At the DFT-r2SCAN level, InSbS4 [Imma] shows an elastic tensor component C11 of 99.0 GPa, an elastic tensor component C12 of 13.5 GPa, an elastic tensor component C13 of 28.4 GPa, an elastic tensor component C22 of 68.6 GPa, an elastic tensor component C23 of 29.6 GPa and an elastic tensor component C33 of 63.0 GPa.